LaAgCuGe2 in I-4m2; r2SCAN; unit cell volume (Z = 2): 195.8 Å³
Ga2AlP3 in P3m1; PBE; unit cell volume: 127.1 Å³; number of formula units Z: 1
MgPt3 in Fmmm; vdW-DF2; unit cell volume (16 atoms): 275.9 Å³; volume per atom: 17.24 Å³
NaAgMgGeO4 in Pc; r2SCAN; unit cell volume (Z = 2): 216.8 Å³
Mg8IrGe2 in C2/m; r2SCAN; unit cell volume (22 atoms): 425.3 Å³
ThAgAsO in P4/nmm; r2SCAN; unit cell volume (Z = 2): 146.7 Å³; volume per atom: 18.34 Å³
K2TeO4 (dipotassium tellurate) in I-42m; r2SCAN; unit cell volume: 365.7 Å³; number of atoms in the cell: 14
PrPt in Pnma; BEEF-vdW; unit cell volume: 202.7 Å³; number of atoms in the cell: 8
MnIrP in P4/nmm; r2SCAN; unit cell volume: 86.76 Å³; number of atoms in the cell: 6
Mg2STe in Fdd2; PBEsol; unit cell volume: 876.6 Å³; number of formula units Z: 8; volume per atom: 27.39 Å³
KTi3Mo10S26 in P63/m; r2SCAN; unit cell volume (80 atoms): 1936 Å³
Ti7C2N5 in C2/m; GFN1-xTB (tight binding); unit cell volume: 262.8 Å³; number of atoms in the cell: 28
U2NiCdSn2 in P-6m2; PBEsol; unit cell volume (6 atoms): 123.1 Å³; volume per atom: 20.52 Å³
L21 MnNi2Si; PBE; unit cell volume (16 atoms): 185.2 Å³; volume per atom: 11.58 Å³
RbAlS2 in C2/c; r²SCAN+rVV10; unit cell volume (Z = 4): 440.6 Å³
4H-SiC in P63mc; MEAM (force field); unit cell volume: 82.81 Å³; number of formula units Z: 4; volume per atom: 10.35 Å³
body-centered cubic sodium; optB88-vdW; unit cell volume (2 atoms): 71.92 Å³
Sr2Y2Au2Se3S3 in Pm; r2SCAN; unit cell volume (12 atoms): 302.4 Å³; volume per atom: 25.20 Å³
Ba2Au in R-3m; PET-OMAD-S (machine-learned potential); unit cell volume (hexagonal axes, 9 atoms): 414.0 Å³
MnSO3 in P21/c; r²SCAN+U; unit cell volume: 541.6 Å³; number of atoms in the cell: 40; volume per atom: 13.54 Å³
GeSbCl in Pnnm; r²SCAN+D4; unit cell volume: 346.4 Å³; number of formula units Z: 4; volume per atom: 28.87 Å³
LiVCoAl in F-43m; r2SCAN; unit cell volume: 187.5 Å³; number of atoms in the cell: 16
orthorhombic lithium selenogallate; AM05; unit cell volume: 376.5 Å³; number of atoms in the cell: 16
CuScSeTe in R3m; r2SCAN; unit cell volume (hexagonal axes, Z = 3): 324.8 Å³
Cu2InGaTe4 in I-42m; HSE06; unit cell volume: 464.9 Å³; number of formula units Z: 2; volume per atom: 29.06 Å³
CdGeN2 (cadmium germanium nitride) in R-3m; PET-OMAD-S (machine-learned potential); unit cell volume (hexagonal axes): 131.2 Å³; number of atoms in the cell: 12; volume per atom: 10.93 Å³
purple plague (Al2Au); PET-OMat-S (machine-learned potential); unit cell volume: 221.6 Å³; number of formula units Z: 4
HfNF in Pmmn; r²SCAN+rVV10; unit cell volume (Z = 2): 77.28 Å³; volume per atom: 12.88 Å³
Nb4VCrC2N4 in Cm; PET-OMat-S (machine-learned potential); unit cell volume: 249.8 Å³; number of atoms in the cell: 24
rutile-type silicon dioxide; PET-OMat-S (machine-learned potential); unit cell volume (Z = 2): 48.30 Å³; volume per atom: 8.050 Å³
ordered Hg0.375Zn0.625S0.625Se0.375 in P3m1; r²SCAN+rVV10; unit cell volume: 362.3 Å³; number of atoms in the cell: 16
HgZn3TeS3 in Cm; r2SCAN; unit cell volume: 371.6 Å³; number of formula units Z: 2; volume per atom: 23.23 Å³